DFT results

## Nb2PtNi [P4/mmm], neutral Pt vacancy, 32-atom cell, from the pure elements
BEEF-vdW results
remark: doubtful: it includes the strain energy of another functional's geometry
defect formation energy: 3.43 eV

## Sr2Mg5In3 [P-4m2], neutral In-on-Mg antisite (site 1 of 4), 30-atom cell, from the pure elements
HSE06 results
remark: doubtful: it includes the strain energy of another functional's geometry
defect formation energy: -0.72 eV

## double perovskite CoSr2TeO6, neutral tellurium vacancy, Te-rich conditions
r2SCAN+U results
defect formation energy: 9.36 eV

## monoclinic CoFeSb4 [P2/m], neutral iron-on-cobalt antisite, 24-site supercell, all Δμ = 0 relative to the elemental phases
MACE-MPA-0 (machine-learned potential) results
defect formation energy: 0.41 eV